Calculated properties

formula & space group & method & result \\
\hline
orthorhombic Ca2TeF2 & Fmmm & PET-MAD-S 1.6+D3(BJ) (machine-learned potential) & volume of the conventional unit cell 385.4 Å³; number of atoms in the cell 20 \\
hexagonal Ba3SbBO3 & P6_3/mmc & r2SCAN+rVV10 & volume of the unit cell (Z = 2) 390.7 Å³ \\